Simulation summary

Formula  Space group  lab value  Theory  Theoretical electronic band gap [eV]
Mg2Si  Fm-3m  band gap = 0.78 eV (anti-fluorite)  DFT-HSE06  0.56
S$_3$SnTi  Pnma  -  DFT-HSE06  0.82
Mn$_3$O$_6$Y$_2$  C2/m  -  r²SCAN+U  2.68
rock-salt potassium bromide  -  band gap = 7.6 eV  GW (G0W0 from PBEsol)  7.09